Calculated properties

With r²SCAN, we obtain for CaNdO2 [No. 141] a unit cell volume (Z = 4) of 238.7 Å³.
Calculations on Li3Cu2SbO6 [No. 12] with r²SCAN yield a unit cell volume of 232.3 Å³ and a number of formula units Z of 2.
Calculations on CoNiGeSi [Pmm2] with GGA-PBEsol yield a unit cell volume (4 atoms) of 47.28 Å³ and a volume per atom of 11.82 Å³.
Calculations on RhCo [No. 166] with MACE-MPA-0 (machine-learned potential) (remark: not the ground state) yield a unit cell volume (hexagonal axes, Z = 3) of 77.76 Å³.